{"formula": "cubic Hf-Fe-Ir-Ga compound HfFeIrGa", "sg": "F-43m", "xc": "PBEsol+DMFT", "Sommerfeld coefficient [mJ/(mol K²)]": 1.404}